First-principles data

Task: estimate the r2SCAN + spin-orbit coupling result for hole transport in C<sub>12</sub>H<sub>2</sub>AgBr<sub>2</sub>N<sub>4</sub> (P-1, No. 2) (remark: The undoped crystal's own electrons and holes change the coefficient by 10 μV/K or more up to 10¹⁸ per cm³ at 300 K, up to 10²⁰ at 600 K and up to 10²⁰ at 900 K, and the second set's often at heavier doping and lower temperature too. Those values hang on the gap, and on giving electrons and holes the same relaxation time. r2SCAN usually makes a gap too narrow. HSE06 gives these bands a gap of 0.55 eV).
Answer: Seebeck coefficient at 900 K and a carrier concentration of 1e+18 cm⁻³ 64 uV/K, Seebeck coefficient at 900 K and a carrier concentration of 1e+19 cm⁻³ 73 uV/K, Seebeck coefficient at 900 K and a carrier concentration of 1e+20 cm⁻³ 138 uV/K and Seebeck coefficient at 900 K and a carrier concentration of 1e+21 cm⁻³ 90 uV/K

Q: What does DFT-r2SCAN give for Ga4Sb3P (P-43m) (-4.5% uniaxial strain along [111])?
A: The frequency of the lowest Γ-point optical mode (negative values denote imaginary frequencies) is 60.97 cm⁻¹.

Q: What does AM05 give for the Co-Pt-Ni compound Co<sub>2</sub>PtNi<sub>4</sub> (Imm2, No. 44)?
A: The calculated band gap is 0.00 eV.

Task: estimate the DFT-r2SCAN result for La2Pt6Si (C2/m).
Answer: hyperbolic spectral bandwidth Δ(ħω) 0.00 eV and mean imaginary part of the interband dielectric function from 800 to 2500 nm 29

Q: What does DFT-r2SCAN give for Sr6ZnHf(BO3)6 (R-3)?
A: The volume is 12.2 A^3/atom.

Q: What does DFT-HSE06 give for mercury aluminum telluride (Hg<sub>5</sub>Al<sub>2</sub>Te<sub>8</sub>) (I-4m2, No. 119)?
A: The HSE06 Fermi surface complexity factor for electrons is 0.9, the HSE06 conduction-band effective mass in the light-mass direction is 0.10 mₑ, the maximum eigenvalue of the electron effective mass tensor at the HSE06 level is 0.11 mₑ, the minimum vertical separation between the two lowest conduction bands near the CBM (HSE06) is 0.45 eV, the assured electron complexity factor (HSE06) is 0.9 and the assured electron DOS mass m<sub>de</sub> calculated with the HSE06 hybrid functional is 0.09 mₑ.

Task: estimate the DFT-HSE06 result for strontium actinium protactinium arsenide (Sr<sub>2</sub>AcPaAs<sub>4</sub>) (P2/m, No. 10).
Answer: calculated minimum direct energy gap 0.83 eV, calculated electronic band gap E<sub>g</sub> with SOC included 0.63 eV and calculated direct band gap with SOC 0.69 eV

Task: estimate the DFT-r2SCAN result for the Ti-Ta-Nb compound Ti<sub>5</sub>Ta<sub>2</sub>Nb (Fmm2, No. 42).
Answer: net magnetization 0.00 μ_B/atom

Task: estimate the DFT-r2SCAN result for YNi2 (Fd-3m).
Answer: interband part of Im ε(ω) at a photon energy of 3 eV 14 and interband part of Im ε(ω) at a photon energy of 5 eV 7.4

Q: What does DFT-r2SCAN give for LaCe<sub>3</sub>O<sub>4</sub>Se<sub>3</sub> (Amm2, No. 38)?
A: The calculated band gap is 0.00 eV.

Q: What does DFT-HSE06 give for a Co substitutional on Zr (Co<sub>Zr</sub>) in calcium yttrium zirconium oxide (CaY<sub>2</sub>ZrO<sub>6</sub>) (R3, No. 146) (remark: further charges may be stable)?
A: The (2+/+) double donor level above the valence band is 0.32 eV, the (2+/+) double donor level below the conduction band is 5.91 eV, the (+/0) donor level above the valence band is 0.81 eV, the donor ionization energy (+/0) is 5.42 eV, the acceptor ionization energy (0/-) is 1.58 eV and the (0/-) acceptor level below the conduction band is 4.65 eV.

Task: estimate the HSE06 with spin-orbit coupling where it matters, over all directions result for indium aluminum nitride (In<sub>3</sub>AlN<sub>4</sub>) (Cm, No. 8).
Answer: electron band mass 0.15 mₑ

Q: What does r2SCAN with HSE06 band edges give for a Ru substitutional on Ti (Ru<sub>Ti</sub>) in rutile TiO<sub>2</sub>?
A: The number of unpaired spins in charge state -2 is 0.00.

Task: estimate the DFT-r2SCAN result for the Ta-Zn-Al compound Ta<sub>2</sub>ZnAl (Amm2, No. 38).
Answer: DOS(E<sub>F</sub>) 0.45 per eV per atom

Q: What does SCAN give for BaLaTi2C5 (P4/mmm)?
A: The density of states N(E) averaged over approximately E<sub>F</sub> ± 0.2 eV is 0.425 states/eV per atom.

Q: What does vdW-DF2 give for the (010) surface of FeCoSi (Pnma) (7.4 Å film)?
A: The density of states N(E) averaged over approximately E<sub>F</sub> ± 0.2 eV is 0.916 states/eV per atom, the DOS spin polarization near E<sub>F</sub> is -26.79 % and the highest spin moment of any atom is 2.275 Bohr magnetons.